Simulation summary

PBEsol+D3 gives InGa<sub>3</sub>Sb<sub>2</sub>As<sub>2</sub> (space group No. 156) a volume of the unit cell of 212.8 Å³ and a number of formula units Z of 1.

r2SCAN gives LaLu<sub>5</sub>Al<sub>2</sub>O<sub>12</sub> (space group No. 8) a volume of the conventional unit cell of 515.4 Å³, a number of formula units Z of 2 and a volume per atom of 12.89 Å³.

PBEsol predicts that Rb<sub>2</sub>Zn<sub>2</sub>OSe<sub>2</sub> (space group No. 12) has a unit cell volume of 328.1 Å³, a number of formula units Z of 2 and a volume per atom of 23.43 Å³.

r2SCAN predicts that Hf<sub>9</sub>W<sub>4</sub>Fe (space group No. 194) has a volume of the conventional unit cell of 550.8 Å³ and a number of formula units Z of 2.

r2SCAN+U predicts that Mn<sub>7</sub>W(PO<sub>4</sub>)<sub>12</sub> (space group No. 1) has a unit-cell volume (68 atoms) of 784.7 Å³ and a volume per atom of 11.54 Å³.

r2SCAN predicts that EuIrGe<sub>3</sub> (space group No. 107) has a conventional cell volume of 197.0 Å³ and a number of atoms in the cell of 10.

r2SCAN+SOC gives φ-AgIn<sub>2</sub> (space group No. 140) a volume of the conventional unit cell of 268.8 Å³ and a number of atoms in the cell of 12.

HSE06 gives SrAuCuSi<sub>2</sub> (space group No. 22) a volume of the unit cell (Z = 4) of 373.5 Å³.

PBE gives NiGeSi<sub>2</sub> (space group No. 166) a unit-cell volume (hexagonal axes, Z = 6) of 402.2 Å³.

r2SCAN+U predicts that cerium formate (space group No. 160) has a cell volume V (hexagonal axes, 39 atoms) of 407.5 Å³.

SOGGA11 predicts that Sr<sub>2</sub>Cu<sub>6</sub>Sn (space group No. 12) has a volume of the unit cell of 367.8 Å³ and a number of atoms in the cell of 18.

r2SCAN+U gives Zn<sub>2</sub>Ti<sub>2</sub>O<sub>5</sub> (space group No. 31) a unit cell volume (18 atoms) of 202.1 Å³.